We ran HSE06 on palladium at the tantalum position in non-crystalline O0.7143Ta0.2857 (mean over sites) (remark: this method missed its lab check; a learned potential made the glass) and found that its 0 → -1 charge transition level above the valence band top, atoms fixed in the relaxed structure of charge state 0 is 3.24 eV, its vertical defect level below E_c, charge state 0 to -1 is 1.64 eV, its -1 → 0 charge transition level above the valence band top, atoms fixed in the relaxed structure of charge state -1 is 0.29 eV, its vertical defect level below E_c, charge state -1 to 0 is 4.62 eV, its -1 → -2 charge transition level above the valence band top, atoms fixed in the relaxed structure of charge state -1 is 3.60 eV and its vertical defect level below E_c, charge state -1 to -2 is 1.29 eV.

We ran HSE06 on chromium at the silicon position in non-crystalline N-Si (42.9 at.% Si, balance N) (mean over sites) (remark: this method missed its lab check in oxides; a learned potential made the glass) and found that its 0 → -1 charge transition level above the valence band top, atoms fixed in the relaxed structure of charge state 0 is 2.73 eV, its vertical defect level below E_c, charge state 0 to -1 is 1.48 eV, its -1 → 0 charge transition level above the valence band top, atoms fixed in the relaxed structure of charge state -1 is 0.84 eV, its vertical defect level below E_c, charge state -1 to 0 is 3.37 eV, its -2 → -1 charge transition level above the valence band top, atoms fixed in the relaxed structure of charge state -2 is 2.27 eV and its vertical defect level below E_c, charge state -2 to -1 is 1.95 eV.